DFT results

Q: What does r2SCAN meta-GGA give for the (2 2 1) facet of SnLa2S5 (space group Pbam) (terminated by LaS over S, from the bulk band edges)?
A: The surface ionization energy is 4.61 eV.

Q: What does r2SCAN meta-GGA give for NiPt2Ge (space group I4/mcm)?
A: The unscreened Drude plasma frequency ħω_p is 1.65 eV, the smallest principal Drude plasma energy ħω_p is 1.35 eV, the lowest bulk plasmon energy is 15.99 eV, the percentage of solar radiation absorbed by an opaque slab is 39 %, the T_lum (film thickness 10 nm) is 11 % and the spectral width of the indefinite-permittivity range is 0.00 eV.

Q: What does DFT (PBEsol) give for PbCaSr2Te4 (space group P2/m) (+1.5% strain along [001], no Poisson relaxation)?
A: The lowest optical-branch frequency at the BZ center (negative for an imaginary mode) is 39.90 cm^-1, the average electronic part of the relative permittivity is 8.103 and the static refractive index n(0) averaged over directions is 2.847.

Q: What does r2SCAN with HSE06 band edges give for tin on the bismuth site (Sn_Bi) in Bi2ErO4Cl (space group P4/mmm) (remark: 4f levels left out)?
A: The ε(+1/0) − E_v is 1.26 eV, the E_c − ε(+1/0) is 1.19 eV, the ε(0/-1) − E_v is 1.73 eV and the E_c − ε(0/-1) is 0.72 eV.

Task: estimate the HSE06 hybrid DFT result for PaTl2Sb2Se6 (space group C2/m).
Answer: computed E_gap 1.86 eV

Q: What does r2SCAN meta-GGA give for SnSc2Y (space group P4/mmm)?
A: The Sc–Sc nearest-neighbor distance is 3.27 angstrom and the d_NN(Y–Sn) is 3.27 angstrom.

Task: estimate the r2SCAN+rVV10 result for PmPo (space group Fm-3m).
Answer: average net Bader charge per Pm atom 1.43 e and average net Bader charge per Po atom -1.43 e

Task: estimate the r2SCAN with HSE06 band edges result for nitrogen on the oxygen site (N_O) in Ba(ClO3)2·H2O (space group C2/c) (8f site at (0.12, 0.36, 0.12)).
Answer: zero-phonon line for electron capture in charge state 0 4.20 eV, average phonon energy for electron capture in charge state 0 90 meV, luminescence band maximum for radiative capture of an electron by the defect with charge 0 2.96 eV and emission FWHM at room temperature for electron capture in charge state 0 0.81 eV

Q: What does HSE06 hybrid DFT give for ZrInCuTe2S (space group Cmcm)?
A: The computed minimum direct band gap is 0.38 eV, the computed band gap in the presence of spin-orbit coupling is 0.21 eV and the computed direct band gap with SOC is 0.21 eV.

Task: estimate the r2SCAN+rVV10 result for HgTl2LiCl5 (space group Cmc2_1).
Answer: formation enthalpy -1.29 eV atom⁻¹

Q: What does r2SCAN meta-GGA give for Zn4PS2Cl (space group I-42m)?
A: The net magnetic moment μ is 0.00 μB per atom.

Q: What does HSE06 hybrid DFT give for In3MgLa4 (space group R-3m)?
A: The computed E_gap is 0.00 eV.

Task: estimate the DFT-LDA result for TaNbS5 (space group P4/nmm) (remark: doubtful: it includes the strain energy of another functional's geometry).
Answer: formation enthalpy -0.70 eV atom⁻¹

Q: What does HSE06 hybrid DFT give for the lanthanum–aluminum complex (La_Hf–Al_Zr) in HZO (space group Pc) (ordered alloy structure) (remark: the host may rearrange around Al_Zr–La_Hf(0))?
A: The pairing energy for (Al_Zr-La_Hf)^0 from Al_Zr^0 + La_Hf^0 (positive if bound) is 1.42 eV.

Task: estimate the HSE06 hybrid DFT result for NaClF2 (space group R-3m).
Answer: computed E_gap 4.20 eV

Task: estimate the r2SCAN meta-GGA result for Sn2MgSrLi (space group I-4m2).
Answer: small-sphere absorption in water over the 400–700 nm range 16 μm²/μm³ and small-sphere absorption in water over the 700–1350 nm range 8.4 μm²/μm³

Task: estimate the r2SCAN meta-GGA result for SnCr2O6 (space group P4_2/mnm).
Answer: largest atomic magnetic moment 1.80 Bohr magnetons, magnetization 0.50 T, absolute value of the spin polarization at E_F 100 % and energy change from FM to the most stable non-FM ordering 36 meV per magnetic atom

Q: What does r2SCAN+SOC give for CaAgGa3 (space group I-4m2) (on the lattice of CaMgGa3)?
A: The density of states N(E) averaged over approximately E_F ± 0.2 eV is 0.335 states/eV per atom.

Q: What does r2SCAN with HSE06 band edges give for sulfur on the nitrogen site (S_N) in ScY5N6 (space group C2/m) (Wyckoff 8j, (x, y, z) = (0.24, 0.34, 0.75), defect E_f minimized over growth conditions)?
A: The formation energy for E_F in the middle of the band gap is -0.04 eV.

Task: estimate the HSE06 with spin–orbit coupling result for carbon (space group R-3m).
Answer: undoped thermopower S at room temperature with relaxation time inversely proportional to the DOS -28 uV/K, undoped thermopower S at 600 K with relaxation time inversely proportional to the DOS -21 uV/K and undoped thermopower S at 900 K with relaxation time inversely proportional to the DOS -15 uV/K

Q: What does r2SCAN meta-GGA give for Au4Sc3Zr (space group I4mm)?
A: The computed E_gap is 0.00 eV.

Task: estimate the r2SCAN+rVV10 result for Im-3m Nb(110) on Cm ScAl3N4(010) [wurtzite (11-20)].
Answer: minimum distance across the interface d_min 2.06 angstrom and interface dipole potential 1.74 eV

Q: What does DFT-LDA give for bromellite (beryllium oxide) (ε_[1-100] = +1%, uniaxial)?
A: The average electronic part of the relative permittivity is 3.117 and the static refractive index n(0) averaged over directions is 1.766.
Measurements on unstrained BeO (alpha, P63mc) find an electronic permittivity of 3 (300 K, approximate). Measurements on unstrained BeO (hexagonal, P63mc) find a refractive index of 1.719 (293 K).

Task: estimate the r2SCAN+rVV10 result for Im-3m K(110) on P6/mmm ThNi2(10-10).
Answer: minimum distance across the interface d_min 3.26 angstrom and contact potential difference -2.32 eV